Computed values

Crystal  Space group  Theory  Result
InSbS4  I-4  HSE  theoretical band gap 2.95 eV
Nb2PtSe2S4  C2/m  r2SCAN+rVV10  colour CIELAB (L*) 64; colour CIELAB (a*) 1; colour CIELAB (b*) -1; colour CIELAB (C*) 2